Calculated properties

We ran r2SCAN+U+rVV10 on K2LiCrCl6 in P-3m1, No. 164 and found that its closest Cr–Cl contact distance is 2.35 Å, its closest Li–Cl contact distance is 2.48 Å and its closest K–Cl contact distance is 3.35 Å.
We ran DFT-r2SCAN on WMnCo2 in P4/mmm, No. 123 and found that its closest Mn–Co contact distance is 2.55 Å and its closest W–Co contact distance is 2.55 Å.
When YV6Ge6 in P6/mmm, No. 191 is calculated with DFT-r2SCAN, the closest V–Ge contact distance is 2.58 Å, the shortest Ge–Ge bond length is 2.69 Å and the closest Y–Ge contact distance is 2.87 Å.
When Hf2Rh3Ir3 in Pmmm, No. 47 is calculated with DFT-r2SCAN, the closest Hf–Rh contact distance is 2.77 Å, the shortest Ir–Ir bond length is 2.77 Å and the closest Rh–Ir contact distance is 2.78 Å.
We ran DFT-r2SCAN on CoGe13Si17P in P1, No. 1 and found that its closest Ge–Si contact distance is 2.38 Å.
When Y4MgRh in F-43m, No. 216 is calculated with DFT-r2SCAN, the closest Y–Rh contact distance is 2.83 Å, the shortest Mg–Mg bond length is 3.08 Å and the closest Y–Mg contact distance is 3.34 Å.
When UHBr2 in R3m, No. 160 is calculated with r2SCAN+rVV10, the closest U–H contact distance is 2.29 Å and the closest U–Br contact distance is 3.02 Å.
When TiIr4Ga3 in Pmma, No. 51 is calculated with DFT-r2SCAN, the closest Ir–Ga contact distance is 2.60 Å and the closest Ti–Ir contact distance is 2.66 Å.
When orthorhombic barium lead oxide is calculated with DFT-r2SCAN, the closest Pb–O contact distance is 2.17 Å and the closest Ba–O contact distance is 2.69 Å.
When CeYN2 in R-3m, No. 166 is calculated with DFT-r2SCAN, the closest Y–N contact distance is 2.48 Å and the closest Ce–N contact distance is 2.51 Å.
We ran r2SCAN+rVV10 on RbPuGe2Cl8 in P-1, No. 2 and found that its closest Ge–Cl contact distance is 2.29 Å, its closest Pu–Cl contact distance is 2.68 Å and its closest Rb–Cl contact distance is 3.17 Å.
When TaFeZn in R-3m, No. 166 is calculated with DFT-r2SCAN, the shortest Fe–Fe bond length is 2.37 Å, the shortest Zn–Zn bond length is 2.44 Å, the closest Fe–Zn contact distance is 2.47 Å and the closest Ta–Fe contact distance is 2.80 Å.